We ran r²SCAN+rVV10 with HSE06 band edges on orthorhombic ScAlN2(010) [wurtzite (10-10)] on a rock-salt CdO(100) substrate and found that its hole barrier from the film into the substrate is 1.01 eV and its electron barrier from the substrate into the film is 4.34 eV.